Calculated properties

Task: estimate the DFT (r2SCAN) result for AgAu2O4 in I41/a.
Answer: volume of the unit cell 363.2 Å³ and number of formula units Z 4

Q: What does MS2 give for trigonal I3Sb?
A: The volume of the unit cell (hexagonal axes, Z = 6) is 1068 Å³ and the volume per atom is 44.52 Å³.